Calculated properties

LDA gives CePdSn [#216] a unit-cell volume of 283.8 Å³ and a number of formula units Z of 4.

r2SCAN gives ZrCu4Al2 [P21/m] a cell volume V (Z = 2) of 196.8 Å³.

LAK gives Pb2SnSTeSe [#44] a cell volume V (Z = 2) of 397.5 Å³.

PET-OMAD-S (machine-learned potential) predicts that SnPb5S2Te4 [#8] has a unit cell volume (Z = 2) of 731.1 Å³.

r2SCAN predicts that Hf3Os2Au2 [#146] has a volume of the conventional unit cell (hexagonal axes, Z = 6) of 747.6 Å³ and a volume per atom of 17.80 Å³.

r2SCAN gives Mg2SeS [#166] a cell volume (hexagonal axes) of 228.4 Å³, a number of formula units Z of 3 and a volume per atom of 19.03 Å³.

r2SCAN gives Cs2BiBS4 [#12] a volume of the conventional unit cell of 963.2 Å³ and a number of formula units Z of 4.

MS2 gives PbTe [P63/mmc] a cell volume V (Z = 2) of 135.9 Å³.

r2SCAN+D3(BJ) gives ordered TaReS3.5Se0.5 [#156] a volume of the conventional unit cell (12 atoms) of 227.9 Å³.

PBEsol predicts that Ti3Bi [#194] has a volume of the unit cell of 144.1 Å³ and a number of atoms in the cell of 8.

r2SCAN predicts that RhPS [#198] has a conventional cell volume (12 atoms) of 181.5 Å³.

PBEsol gives Al2InN3 [#12] a conventional cell volume of 236.5 Å³, a number of atoms in the cell of 24 and a volume per atom of 9.855 Å³.

LDA predicts that SnO [#31] has a cell volume (4 atoms) of 70.88 Å³.

r2SCAN+rVV10 predicts that CdAs2H6I2 [#12] has a unit cell volume (22 atoms) of 445.1 Å³.

PBE gives Cs2SnBrClI4 [#107] a volume of the conventional unit cell (Z = 2) of 790.4 Å³.

r2SCAN+rVV10 gives TlSb [F-43m] a volume of the conventional unit cell (8 atoms) of 294.2 Å³.

PBEsol predicts that La2Ir3CuIn4 [#115] has a volume of the unit cell (10 atoms) of 213.4 Å³.

r2SCAN predicts that Y5RuGa [#5] has a volume of the conventional unit cell (28 atoms) of 766.4 Å³.

r2SCAN gives CsRbHgTe [#215] a volume of the conventional unit cell of 684.9 Å³ and a number of formula units Z of 4.

r2SCAN predicts that CaZr2F10 [#15] has a unit cell volume of 746.7 Å³ and a number of atoms in the cell of 52.

PBEsol predicts that SnSi5 [P21/m] has a conventional cell volume of 265.6 Å³, a number of atoms in the cell of 12 and a volume per atom of 22.13 Å³.

r2SCAN gives Sc5MgRh6 [#71] a cell volume (Z = 2) of 388.8 Å³ and a volume per atom of 16.20 Å³.

r2SCAN gives BaAl4O7 [#15] a conventional cell volume of 663.4 Å³ and a number of atoms in the cell of 48.

PET-OMAD-S (machine-learned potential) gives Ag2ZnSnS4 [#121] a cell volume of 356.0 Å³ and a number of atoms in the cell of 16.